We ran DFT-r2SCAN on FePd7(114) surface (I4/mmm) (remark: on (114), next to Pd) and found that its barrier to splitting adsorbed CH4 in r2SCAN is 0.84 eV, its barrier to splitting gaseous CH4 in r2SCAN is 0.727 eV, its energy of CH4's fragments side by side in r2SCAN is 0.20 eV and its transition-state energy for splitting CH4 in r2SCAN is 0.73 eV.